Crystal; Symmetry; Theory; Result
C2H6Hg; P21/c, #14; r²SCAN+rVV10; conventional cell volume (Z = 4) 370.7 Å³
Ni11Ru11Al20Te2; P-4m2, #115; DFT-r2SCAN; conventional cell volume (44 atoms) 600.2 Å³